First-principles data

| crystal | symmetry | method | N(EF) [per eV per atom] |
|---|---|---|---|
| YAu8In2 | C2/m | r²SCAN | 0.29 |
| TiRuSi | Ima2 | r²SCAN | 0.31 |
| ZrTiCu | I4mm | r²SCAN | 0.49 |
| Zr2PdPtGa2 | P-6m2 | r²SCAN | 0.38 |
| Sc6BiP4 | Cmcm | r²SCAN | 0.35 |
| Y3NiAu | C2/m | r²SCAN | 0.95 |
| NdCoGe2 | Cmcm | r²SCAN | 0.39 |
| Ba8W3Re2O24 | R-3m | r²SCAN | 0.29 |
| GdRh3Si2 | P6/mmm | r²SCAN | 0.24 |
| YZrFe6B4 | Pmmm | r²SCAN | 0.49 |
| Zr4Ni7Ge6 | Im-3m | r²SCAN | 0.72 |
| La4GeSiN | Cmcm | r²SCAN | 0.46 |
| Sr2PdIn8 | P4/mmm | r²SCAN | 0.40 |
| SrAl | Pmmn | r²SCAN | 0.42 |
| Sc2TaRu5Si2 | P4/mbm | r²SCAN | 0.42 |
| LaFe2GeP | I4mm | r²SCAN | 0.31 |